Compound, Symmetry, Method, Remark, Total magnetic moment [μB per formula unit]
Ba₂SnRuO₆, Fm-3m, RPBE, other calculations of this phase find no net moment, 2.65
SrLaFeMoO6, P-42c, r2SCAN+U, -, 0.00
ThAl2, I41/amd, DFT-r2SCAN, -, 0.00
MnPdTe₄, C2/m, DFT-r2SCAN, the magnetic order is undecided, 0.00
rock-salt germanium arsenide, -, r2SCAN+D4, -, 0.00
pseudobrookite-type iron dititanate, -, HISS, other calculations of this phase find no net moment, 4.0
L21 MnCo₂As, -, DFT-r2SCAN, -, 6.0
LaZn₅, P6/mmm, DFT-r2SCAN, -, 0.00
Rb₂CdFeF₆, Immm, r2SCAN+U, -, 0.00
Na2LiAgAu2Se3, C2/m, r2SCANh, -, 0.00
TiNbAuZn, Pmmm, DFT-r2SCAN, -, 0.00
KRbCrH₅, Pmmm, r2SCAN+rVV10, not the ground state, 3.00
Li2BeB, P21/m, DFT-PBE, -, 0.00
Ag₂HgSiTeS₃, Cm, r2SCAN+rVV10, -, 0.00
Mn2ZnC, P63/mmc, DFT-r2SCAN, the magnetic order is undecided, 0.00
IrNi₃, P4/mmm, DFT (LDA), another spin order may be lower, 1.07
LiWSbO₆, P-42₁m, DFT-r2SCAN, -, 0.00
RbCoCrTe₃, P2₁/m, r2SCAN+rVV10, -, 0.45
calcium ferrite, P-1, DFT-PBE, not the ground state, 0.16
Y3Sc7O14, Cm, DFT-r2SCAN, -, 0.00
Hf3Co2Si3, Cmcm, DFT-r2SCAN, the magnetic order is undecided, 1.31
MoMn₃Pd₁₂, P4/mmm, DFT-r2SCAN, -, 14.64
tetragonal Heusler FeRh₂Sn, -, DFT-PBEsol, not the ground state, 0.00
Ti₂Mn₂NiRuAl₂, P-4m2, BEEF-vdW, another spin order may be lower, 2.62